Within r²SCAN, SnAu<sub>6</sub>Cu<sub>2</sub> (C2/m, #12) is found to have a unit-cell volume (Z = 2) of 305.6 Å³ and a volume per atom of 16.98 Å³.
Within HSE, GaZnCo<sub>6</sub>Si<sub>4</sub> (P6/mmm, #191) (remark: doubtful) is found to have a cell volume V of 153.3 Å³ and a number of formula units Z of 1.
Within vdW-DF-cx, CaSr<sub>3</sub>Sb<sub>8</sub> (Cm, #8) is found to have a cell volume of 734.8 Å³ and a number of formula units Z of 2.
Sn<sub>2</sub>In<sub>6</sub>Ba (P4/mmm, #123) was studied in PET-OMAD-S (machine-learned potential) (remark: doubtful: it relaxed to a cell whose proportions differ from the given one's by over 8%), where its unit-cell volume equals 257.8 Å³ and its number of atoms in the cell equals 9.
Within GGA-PBE, Ga<sub>12</sub>VNbHf<sub>2</sub> (P4mm, #99) is found to have a unit cell volume (Z = 1) of 264.5 Å³.
Within MACE-MPA-0 (machine-learned potential), Ni<sub>3</sub>Fe<sub>2</sub> (I4/mmm, #139) is found to have a volume of the unit cell of 113.3 Å³ and a number of atoms in the cell of 10.
Ir<sub>2</sub>GdKS<sub>6</sub> (P4/mmm, #123) was studied in GGA-PBE, where its volume of the conventional unit cell (10 atoms) equals 204.9 Å³.
Within r2SCAN+rVV10, HgGaF5 (C2/c) is found to have a unit-cell volume of 374.1 Å³, a number of atoms in the cell of 28 and a volume per atom of 13.36 Å³.
Within r2SCAN+D4, NOBrF<sub>6</sub> (P1, #1) is found to have a volume of the conventional unit cell of 131.0 Å³ and a number of atoms in the cell of 9.
α-gallium sesquioxide (R-3c, #167) was studied in r2SCAN+rVV10, where its conventional cell volume (hexagonal axes, Z = 6) equals 287.4 Å³.
rock-salt AgF (Fm-3m) was studied in revPBE+D3, where its cell volume (8 atoms) equals 124.4 Å³.
Within r2SCAN+rVV10, Sn<sub>2</sub>ZnCdAs<sub>4</sub> (I-4, #82) is found to have a conventional cell volume of 422.9 Å³ and a number of atoms in the cell of 16.
Within GGA-PBE, SnLi<sub>4</sub>O<sub>4</sub> (I4/m, #87) is found to have a unit cell volume (Z = 2) of 211.9 Å³.
Within r2SCAN+rVV10, Hf<sub>2</sub>HSe (P4/nmm, #129) is found to have a volume of the conventional unit cell of 132.5 Å³, a number of formula units Z of 2 and a volume per atom of 16.56 Å³.
Al<sub>10</sub>Ru<sub>2</sub>NbTaTi<sub>2</sub> (I4/mmm, #139) was studied in optB88-vdW, where its volume of the unit cell equals 499.9 Å³, its number of atoms in the cell equals 32 and its volume per atom equals 15.62 Å³.
K2NiF6 (Fm-3m) was studied in GGA-PBE, where its unit cell volume equals 566.4 Å³, its number of atoms in the cell equals 36 and its volume per atom equals 15.73 Å³.
Within GGA-PBEsol, Ga<sub>3</sub>In<sub>5</sub>NAs<sub>7</sub> (R3, #146) is found to have a cell volume V (hexagonal axes, Z = 3) of 1059 Å³ and a volume per atom of 22.07 Å³.
Within TM, SnZnAsSb (R3m, #160) is found to have a unit-cell volume (hexagonal axes, Z = 3) of 329.6 Å³.
Within HSE12s+SOC, NbW2VC4 (Cmm2) is found to have a unit cell volume of 163.3 Å³ and a number of atoms in the cell of 16.
NiIrNb<sub>6</sub> (Pm-3, #200) was studied in HSE, where its unit cell volume equals 131.8 Å³ and its number of formula units Z equals 1.
Al<sub>3</sub>PAsSb (Imm2, #44) was studied in DFT-LDA, where its conventional cell volume (Z = 2) equals 280.7 Å³.
Al<sub>5</sub>CuTa<sub>2</sub> (P4/mmm, #123) was studied in EAM (force field), where its cell volume V (Z = 1) equals 128.7 Å³.
Within PET-OMat-S (machine-learned potential), Co2Pt5Ni3Si5 (R3m) is found to have a volume of the conventional unit cell (hexagonal axes, Z = 3) of 657.1 Å³.
Within revTPSS, Sr6SnPbNF (F-43m) is found to have a cell volume V of 1145 Å³ and a number of atoms in the cell of 40.
Within r²SCAN, CdZn<sub>5</sub>S<sub>5</sub>Se (P2, #3) is found to have a unit cell volume (12 atoms) of 251.6 Å³.
Cu<sub>2</sub>Rb<sub>3</sub>Cl<sub>9</sub> (R-3c, #167) was studied in r²SCAN, where its unit cell volume (hexagonal axes) equals 2235 Å³ and its number of atoms in the cell equals 84.
Within vdW-DF3-opt1, W2Re2TeSSe6 (#6) is found to have a cell volume of 246.2 Å³, a number of formula units Z of 1 and a volume per atom of 20.52 Å³.
Within HSE, PtCoY<sub>2</sub>C (P4/mmm, #123) is found to have a unit-cell volume (Z = 1) of 87.02 Å³.
Within r²SCAN, RhAg<sub>4</sub>F<sub>7</sub> (C2/m, #12) is found to have a volume of the unit cell (24 atoms) of 336.5 Å³.
Within r²SCAN, TiTaS (P4/nmm) is found to have a cell volume (Z = 2) of 103.4 Å³.
InPtAl5 (P4/mmm) was studied in r2SCAN+rVV10, where its unit cell volume equals 125.4 Å³, its number of formula units Z equals 1 and its volume per atom equals 17.91 Å³.
MnRaSbF (P4/nmm, #129) was studied in r²SCAN (remark: not the ground state; doubtful), where its cell volume V (Z = 2) equals 213.9 Å³.